PBEsol+U+V gives GaVO4 (I-4) (element: V) an average Hubbard interaction ⟨U⟩ by the linear-response (LR) method of 6.95 eV, a mean extended Hubbard parameter V for metal–ligand pairs (linear response) of 1.72 eV and a d-orbital contribution to the valence band maximum from PBEsol+U+V of 0.00 %.